Calculated properties

When ordered Hg0.25Zn0.75Se (P-43m) is calculated with DFT-LDA, the lowest optical phonon at the zone centre (negative if imaginary) is 36.76 cm⁻¹.